According to r²SCAN, dolomite (MgCaC₂O₆) (biaxial ε∥ = -2%, (0001) plane) (remark: doubtful) has a mh* (harmonic average over directions) of 3.890 mₑ.

At the GGA-PBEsol level, cubic ZnS shows a mh* (harmonic average over directions) of 0.354 mₑ, a GH of 34.58 GPa, a Hill Young's modulus EH of 90.41 GPa, a single-crystal elastic constant C11 of 106.4 GPa and a single-crystal elastic constant C12 of 64.20 GPa. Measurements on it find a hole mass of 0.59 m_e (zincblende, 300 K), a shear modulus of 33 GPa (cubic, polycrystal, 293 K, isotropic average from single-crystal data), a Young's modulus of 74.5 GPa (Cleartran), a C11 of 100 GPa (sphalerite, single crystal, 298 K) and a C12 of 65 GPa (cubic, single crystal).

At the GGA-PBE level, HfSiC2 (R3m) (remark: doubtful) shows a mh* (harmonic average over directions) of 1.297 mₑ.

According to GGA-PBE, rock-salt LiCl (Fm3̄m) (biaxial ε∥ = +3.6%, (001) plane) (remark: doubtful) has a mh* (harmonic average over directions) of 1.191 mₑ.

According to GGA-PBEsol, Sr4SeS3 (Pm-3m) has a mh* (harmonic average over directions) of 0.461 mₑ, a GH of 33.08 GPa, a Hill Young's modulus EH of 81.60 GPa, a highest phonon frequency at q = 0 for the cell used in the calculation of 200.1 cm^-1, an alloy formation enthalpy from the Fm3̄m parent compounds SrS and SrSe of 11.06 meV atom⁻¹ and a Voigt-Reuss-Hill Poisson ratio ν_VRH of 0.233.

At the GLLB-SC level, ilmenite-type MgGeO₃ (R3̄) shows a mh* (harmonic average over directions) of 2.254 mₑ.

According to revPBE+D3(BJ), mixed-valence perovskite AuCsBr₃ has a mh* (harmonic average over directions) of 0.161 mₑ.

According to rSCAN, tetragonal B₂PSb (P4̄m2) (under an applied pressure of 6 GPa) has a mh* (harmonic average over directions) of 0.229 mₑ.

At the GGA-PBEsol level, Ca2Mg2CdO5 (Immm) shows a mh* (harmonic average over directions) of 1.574 mₑ and an alloy formation enthalpy from the Immm parent compounds Mg₄CdO₅ and Ca₄CdO₅ of 38.32 meV atom⁻¹.

At the GGA-PBEsol level, ZnO (F-43m) (-2.4% uniaxial strain along [110]) shows a mh* (harmonic average over directions) of 0.338 mₑ, a GH of 37.81 GPa, a Hill Young's modulus EH of 104.7 GPa, a strain energy per atom of 2.710 meV atom⁻¹ and a stress along the uniaxial loading direction (positive for tension) of -2.655 GPa. In the lab, unstrained ZnO (P63mc) shows a shear modulus of 45.5 GPa (298 K, isotropic average from single-crystal elastic constants) and a Young's modulus of 127 GPa (ceramic, 298 K, extrapolated to zero porosity). In the lab, unstrained ZnO (wurtzite, P63mc) shows a hole mass of 0.59 m_e.

At the r2SCAN+rVV10 level, orthorhombic SnSiO₄ (Cmmm) (biaxial ε∥ = +1%, (010) plane) shows a mh* (harmonic average over directions) of 1.352 mₑ, a strain energy per atom of 4.520 meV atom⁻¹ and a direction-averaged in-plane stress σip (positive for tension) of 7.608 GPa.

According to WC, fluorite CdF2 (Fm-3m) has a mh* (harmonic average over directions) of 2.696 mₑ.

At the r²SCAN level, rhombohedral TiBaO₃ (uniaxial strain ε = +3% along [0001]) (remark: doubtful) shows a mh* (harmonic average over directions) of 1.265 mₑ.

According to LDA, tetragonal Zr₂SrBaO₆ (P4/mmm) (under an applied pressure of 3 GPa) (remark: doubtful) has a mh* (harmonic average over directions) of 1.166 mₑ.

At the rev-vdW-DF2 level, hexagonal BN (P6̄m2) (biaxial ε∥ = -3%, (0001) plane) (remark: doubtful) shows a mh* (harmonic average over directions) of 0.874 mₑ.

According to GGA-PBEsol, Ge3Si3N8 (Pm) (+0.75% uniaxial strain along [100]) (remark: doubtful) has a mh* (harmonic average over directions) of 1.317 mₑ.